Simulation summary

Within PET-OMat-S (machine-learned potential), cubic Zn12Mo [Im-3] is found to have a unit cell volume of 411.8 Å³ and a number of atoms in the cell of 26. CuAu-I ordered InGaAs2 was studied in DFT (PBEsol), where its unit cell volume equals 101.6 Å³, its number of formula units Z equals 1 and its volume per atom equals 25.39 Å³. monoclinic Al6In2AsPSb6 [Cm] was studied in DFT (PBEsol), where its unit cell volume equals 912.1 Å³ and its number of formula units Z equals 2. 4H-ZnS was studied in vdW-DF, where its unit cell volume equals 168.5 Å³ and its number of formula units Z equals 4. tetragonal ordered Hg0.5Cd0.5Te [P-4m2] was studied in DFT (PBEsol), where its unit cell volume equals 137.7 Å³ and its number of atoms in the cell equals 4. Within PET-MAD-S 1.6 (machine-learned potential), tetragonal TiSrO3 [P4mm] is found to have a unit cell volume (5 atoms) of 59.70 Å³ and a volume per atom of 11.94 Å³. Within HSE06+D3, tetragonal GaHg2AgTe4 [I-42m] is found to have a unit cell volume of 500.6 Å³ and a number of atoms in the cell of 16. Within DFT (PBEsol), CrB-type YGe is found to have a unit cell volume of 176.1 Å³, a number of formula units Z of 4 and a volume per atom of 22.01 Å³.